| crystal | symmetry | functional | remark | result |
|---|---|---|---|---|
| cristobalite-like germanium diselenide | I-42d | r2SCAN+rVV10 | - | conventional cell volume 323.6 Å³; number of formula units Z 4 |
| cesium mercury chloride CsHgCl3 | I4/mmm | r2SCAN+rVV10 | - | cell volume (20 atoms) 601.4 Å³ |
| Ga2IBr | C2/m | r2SCAN+D3(BJ) | - | volume of the unit cell (16 atoms) 549.1 Å³ |
| Ti4InN2S | P-6m2 | PET-OMat-S (machine-learned potential) | - | volume of the unit cell (Z = 1) 107.5 Å³ |
| ThSn intermetallic | Pm-3m | PET-OMat-S (machine-learned potential) | - | unit cell volume 58.37 Å³; number of atoms in the cell 2 |
| CuPd2In3 intermetallic | P4/mmm | PET-MAD-S 1.6 (machine-learned potential) | - | cell volume (6 atoms) 103.4 Å³ |
| ScCdSbTe | P63mc | r²SCAN | - | cell volume (8 atoms) 241.4 Å³ |
| LiBeB2C2 | P63/mmc | r²SCAN | - | unit cell volume (Z = 2) 83.76 Å³; volume per atom 6.980 Å³ |
| silver mercury vanadium oxide AgHgVO4 | Imma | r²SCAN | - | cell volume V (Z = 4) 403.8 Å³; volume per atom 14.42 Å³ |
| MgHf5Ir6 intermetallic | Immm | r²SCAN | - | unit cell volume (Z = 2) 407.0 Å³ |
| samarium nickel silicide SmNiSi | I41md | r²SCAN | - | volume of the unit cell 231.7 Å³; number of formula units Z 4 |
| ordered Mg0.5Zn0.5Cl | C2/m | PBEsol | doubtful: it relaxed to a cell whose proportions differ from the given one's by over 8% | cell volume V (8 atoms) 203.5 Å³ |
| TiGeO4 | Cmmm | PBE | - | volume of the unit cell (12 atoms) 123.2 Å³ |
| L10 TiGa | - | SevenNet-0 (machine-learned potential) | - | cell volume V 31.41 Å³; number of atoms in the cell 2; volume per atom 15.71 Å³ |
| zinc-blende gallium nitride | - | PBEsol | - | cell volume V 90.90 Å³; number of formula units Z 4; volume per atom 11.36 Å³ |
| magnesium antimonide Mg3Sb | Pm-3m | PBEsol | - | unit cell volume (4 atoms) 89.36 Å³; volume per atom 22.34 Å³ |